Computed values

Within PET-MAD-S 1.6 (machine-learned potential), Si-site P (P_Si) in Ge5Si in No. 155 (1 of 8 replaced) is found to have a substitution energy E_sub of 0.30 eV.

Within PET-OMat-S (machine-learned potential), Se-site S (S_Se) (4-fold site) in InRh4Se8 in No. 119 (1 of 16 replaced) is found to have a substitution energy E_sub of -0.09 eV.

Ru substituting for Fe in Ti2FeIr in Fm-3m (1 in 8) was studied in PET-OMat-S (machine-learned potential), where its substitution energy E_sub equals -0.58 eV.

Within r2SCAN, In-site Ge (Ge_In) in InRhGd4 in No. 216 (1 of 4 replaced) is found to have a substitution energy E_sub of -0.07 eV.